According to SOGGA11, Ti2NbSn (P4/mmm) has a lowest optical phonon at the zone centre (negative if imaginary) of 129.4 cm⁻¹.